First-principles data

ScZrCu6 in Pmm2 by r²SCAN => absorption cross section per particle volume (C_abs/V) for a small sphere immersed in water, 400 to 700 nm 18 μm²/μm³, absorption cross section per particle volume (C_abs/V) for a small sphere immersed in water, 700 to 1350 nm 5.8 μm²/μm³
Ti3NbAl2C2 in P3m1 by r²SCAN => absorption cross section per particle volume (C_abs/V) for a small sphere immersed in water, 400 to 700 nm 12 μm²/μm³, absorption cross section per particle volume (C_abs/V) for a small sphere immersed in water, 700 to 1350 nm 5.9 μm²/μm³
Ta8W2Ru in C2/m by r²SCAN => absorption cross section per particle volume (C_abs/V) for a small sphere immersed in water, 400 to 700 nm 12 μm²/μm³, absorption cross section per particle volume (C_abs/V) for a small sphere immersed in water, 700 to 1350 nm 4.2 μm²/μm³
MgHfCoIr in F-43m by r²SCAN => absorption cross section per particle volume (C_abs/V) for a small sphere immersed in water, 400 to 700 nm 15 μm²/μm³, absorption cross section per particle volume (C_abs/V) for a small sphere immersed in water, 700 to 1350 nm 6.4 μm²/μm³
Zr2FeCo3 in R-3m by r²SCAN => absorption cross section per particle volume (C_abs/V) for a small sphere immersed in water, 400 to 700 nm 11 μm²/μm³, absorption cross section per particle volume (C_abs/V) for a small sphere immersed in water, 700 to 1350 nm 3.6 μm²/μm³
BaCa4Mg5 in P4/mmm by r²SCAN => absorption cross section per particle volume (C_abs/V) for a small sphere immersed in water, 400 to 700 nm 35 μm²/μm³, absorption cross section per particle volume (C_abs/V) for a small sphere immersed in water, 700 to 1350 nm 8.1 μm²/μm³
SrCaSi2 in Amm2 by r²SCAN => absorption cross section per particle volume (C_abs/V) for a small sphere immersed in water, 400 to 700 nm 10 μm²/μm³, absorption cross section per particle volume (C_abs/V) for a small sphere immersed in water, 700 to 1350 nm 6.8 μm²/μm³
Sc2MnZnC in P4/mmm by r²SCAN => absorption cross section per particle volume (C_abs/V) for a small sphere immersed in water, 400 to 700 nm 17 μm²/μm³, absorption cross section per particle volume (C_abs/V) for a small sphere immersed in water, 700 to 1350 nm 6.0 μm²/μm³
Sc4PdPtCu2 in R-3m by r²SCAN => absorption cross section per particle volume (C_abs/V) for a small sphere immersed in water, 400 to 700 nm 29 μm²/μm³, absorption cross section per particle volume (C_abs/V) for a small sphere immersed in water, 700 to 1350 nm 7.2 μm²/μm³
La2MgIn in Pmmm by r²SCAN => absorption cross section per particle volume (C_abs/V) for a small sphere immersed in water, 400 to 700 nm 20 μm²/μm³, absorption cross section per particle volume (C_abs/V) for a small sphere immersed in water, 700 to 1350 nm 5.4 μm²/μm³
HfZrMoNi in F-43m by r²SCAN => absorption cross section per particle volume (C_abs/V) for a small sphere immersed in water, 400 to 700 nm 14 μm²/μm³, absorption cross section per particle volume (C_abs/V) for a small sphere immersed in water, 700 to 1350 nm 3.3 μm²/μm³
Sc5Pt4Si6 in Immm by r²SCAN => absorption cross section per particle volume (C_abs/V) for a small sphere immersed in water, 400 to 700 nm 11 μm²/μm³, absorption cross section per particle volume (C_abs/V) for a small sphere immersed in water, 700 to 1350 nm 4.5 μm²/μm³